Calculated properties

Ba2HfSe2S2 (I4/mmm)
functional: r²SCAN+rVV10
average phonon frequency of the Ba atoms: 77 cm-1
average phonon frequency of the Hf atoms: 118 cm-1
average phonon frequency of the Se atoms: 113 cm-1
average phonon frequency of the S atoms: 231 cm-1

vacancy-ordered double perovskite rubidium hexachlorozirconate (Fm-3m)
functional: r²SCAN+rVV10
average phonon frequency of the Rb atoms: 59 cm-1
average phonon frequency of the Zr atoms: 180 cm-1
average phonon frequency of the Cl atoms: 160 cm-1

cubic quadruple perovskite CdMn7O12
functional: r²SCAN+U
mean phonon frequency: 333 cm-1
Debye temperature from the mean phonon frequency: 638 K
largest gap in the phonon spectrum: 0 cm-1
zero-point energy correction: 61.9 meV atom⁻¹
c_v at 298 K: 0.572 J/g·K

Cs3InO3 (P21/c)
functional: r²SCAN+rVV10
average phonon frequency of the Cs atoms: 70 cm-1
average phonon frequency of the In atoms: 159 cm-1
average phonon frequency of the O atoms: 304 cm-1

Nb2NiSe2S4 (C2/m)
functional: r²SCAN+rVV10
average phonon frequency of the Ni atoms: 210 cm-1
average phonon frequency of the Nb atoms: 202 cm-1
average phonon frequency of the Se atoms: 159 cm-1
average phonon frequency of the S atoms: 280 cm-1

Li8PbO6 (octalithium plumbate) (R-3)
functional: DFT-r2SCAN
average phonon frequency of the Li atoms: 428 cm-1
average phonon frequency of the Pb atoms: 139 cm-1
average phonon frequency of the O atoms: 376 cm-1

tetragonal spinel lithium zinc niobate
functional: DFT-r2SCAN
average phonon frequency of the Li atoms: 342 cm-1
average phonon frequency of the Zn atoms: 181 cm-1
average phonon frequency of the Nb atoms: 248 cm-1
average phonon frequency of the O atoms: 442 cm-1

Ba2SiS4 (barium thiosilicate) (P21/m)
functional: r²SCAN+rVV10
average phonon frequency of the Ba atoms: 84 cm-1
average phonon frequency of the Si atoms: 399 cm-1
average phonon frequency of the S atoms: 227 cm-1

CoO4PdZn (Imma)
functional: r²SCAN+U
mean phonon frequency: 357 cm-1
Debye temperature from the mean phonon frequency: 685 K
largest gap in the phonon spectrum: 0 cm-1
zero-point energy correction: 66.4 meV atom⁻¹
c_v at 298 K: 0.454 J/g·K

BiB4O6(OH)3 (P-1)
functional: r²SCAN+rVV10
average phonon frequency of the Bi atoms: 103 cm-1
average phonon frequency of the H atoms: 1684 cm-1
average phonon frequency of the B atoms: 904 cm-1
average phonon frequency of the O atoms: 533 cm-1

CaO13Si3Y4 (P63)
functional: DFT-r2SCAN
average phonon frequency of the Ca atoms: 214 cm-1
average phonon frequency of the Y atoms: 181 cm-1
average phonon frequency of the Si atoms: 604 cm-1
average phonon frequency of the O atoms: 469 cm-1

O6PdSb2 (P42/mnm)
functional: DFT-r2SCAN
average phonon frequency of the Pd atoms: 182 cm-1
average phonon frequency of the Sb atoms: 231 cm-1
average phonon frequency of the O atoms: 455 cm-1